Simulation summary

- K₂SSe₂Zr (C2/c): r2SCAN+rVV10 electron mass (at 3° from c) 0.45 m_e, electron mass (at 3° from the normal to the bc plane) 2.1 m_e, electron mass (along b) 6.2 m_e
- Ag₂Br₆GeK₂ (C2/m): r2SCAN+rVV10 electron mass (along b) 0.38 m_e, electron mass (normal to the ab plane) 0.45 m_e, electron mass (along a) 0.85 m_e
- NaO₈TlW₂ (P2/c): DFT (r2SCAN) electron mass (along c) 2.4 m_e, electron mass (along b) 4.5 m_e, electron mass (along a) 35 m_e
- H₂I₃O₉Rb (P1): DFT (r2SCAN) electron mass (at 5° from [10−1]) 0.96 m_e, electron mass (at 18° from [111]) 7.4 m_e, electron mass (at 16° from the normal to the ac plane) 12 m_e